According to r²SCAN+rVV10, K4 La3 Sc1 Te8 in R-3m has a mean energy of the filled scandium 3d states measured from the valence band edge of -1.55 eV, a Te 5s electron count per atom (filled states) of 1.8, a mean energy of the filled tellurium 5s states measured from the valence band edge of -9.80 eV, a Te 5p electron count per atom (filled states) of 4.8 and a mean energy of the filled tellurium 5p states measured from the valence band edge of -1.40 eV.

At the r²SCAN+U level, C1 Ce3 Cl5 in C2/c shows a mean energy of the filled chlorine 3p states measured from the valence band edge of -4.64 eV.

At the r²SCAN+rVV10 level, Cl6 K1 Na1 Pb2 in R3 shows a mean energy of the filled chlorine 3p states measured from the valence band edge of -2.02 eV.

According to r²SCAN+rVV10, In1 Na1 Te2 in I4/mcm has a mean energy of the filled tellurium 5p states measured from the valence band edge of -1.87 eV.

According to r²SCAN+rVV10, manganese bismuth telluride in C2/m has a mean energy of the filled tellurium 5s states measured from the valence band edge of -10.83 eV, a Te 5p electron count per atom (filled states) of 4.5 and a mean energy of the filled tellurium 5p states measured from the valence band edge of -2.41 eV.

According to r²SCAN+rVV10, K2 Li2 Pu1 Se4 in C2/m has a mean energy of the filled selenium 4p states measured from the valence band edge of -1.51 eV.

At the r²SCAN+rVV10 level, Cs1 I4 In1 in P2_1/c shows a mean energy of the filled iodine 5p states measured from the valence band edge of -1.37 eV.